Calculated properties

Formula; Symmetry; Theory; Result
HgAlSbTe; R3m; r2SCAN; "cell volume V (hexagonal axes, Z = 3) 385.2 Å³; volume per atom 32.10 Å³"
monoclinic zirconium oxide; -; PBEsol; "cell volume V (Z = 4) 139.6 Å³; volume per atom 11.63 Å³"